[r²SCAN + spin-orbit coupling] Mn2ScTaO6 (P21/c): magnetic anisotropy constant = 0.18 MJ/m³, magnetic anisotropy energy = 0.064 meV per magnetic atom
[r²SCAN] HfLaRh (P4/nmm) (remark: metallic, and in good metals electrons carry most of the heat): bulk over shear modulus = 4.37, longitudinal sound speed = 3.51 km/s, transverse sound speed = 1.47 km/s, mean sound speed = 1.66 km/s, Debye temperature = 171 K, minimum lattice thermal conductivity = 0.43 W/(m K)